formula	space group	theory	result
Ho3N2Se	P63/mmc	r²SCAN	electron–phonon coupling constant times mean square phonon energy (r2SCAN, including any spin–orbit correction) 274 meV²; ω<sub>ln</sub> 24.3 meV
tetragonal CaPdAlSi<sub>2</sub>	I-4m2	r²SCAN	electron–phonon coupling constant times mean square phonon energy (r2SCAN, including any spin–orbit correction) 185 meV²; ω<sub>log</sub> (r2SCAN, with any SOC correction) 17.0 meV; clean-limit depairing current density 0.00 MA/cm²